Calculated properties

With DFT (r2SCAN), we obtain for trigonal NaNiIO6 (P312, No. 149) (600 K) a median speed (heat carriers along the best direction) of 3.0 km/s and a median lifetime (heat carriers along the best direction) of 4.9 ps.